First-principles data

Within DFT (r2SCAN), the 155Gd Mössbauer resonance in LiGdCu2F8 (I422, #97) is found to have a δ(Gd) relative to the SmPd3 source of 0.60 mm/s, a Gd Mössbauer quadrupole coupling constant e²qQ of 4.05 mm/s, an electric field gradient V_zz at Gd of 9.19 ×10²¹ V/m² and a η_Q(Gd) of 0.00.
Within DFT (r2SCAN), the 155Gd Mössbauer resonance in GdYO2Te (I4mm, #107) is found to have a δ(Gd) relative to the SmPd3 source of 0.51 mm/s, a Gd Mössbauer quadrupole coupling constant e²qQ of 5.98 mm/s, an electric field gradient V_zz at Gd of 13.6 ×10²¹ V/m² and a η_Q(Gd) of 0.00.